formula  method  max abs(m) in Fe atomic spheres [μ_B]  max abs(m) in O atomic spheres [μ_B]
3R-AgFeO2  HSE06 hybrid DFT  4.05  0.28